Within r²SCAN, Na$_2$Os$_2$O$_9$ in #148 is found to have an E$_{compound}$ − E$_{competing}$ phases of 96 meV atom⁻¹. Cs12Au2S5 in Imm2 was studied in PBE, where its E$_{compound}$ − E$_{competing}$ phases equals 24 meV atom⁻¹.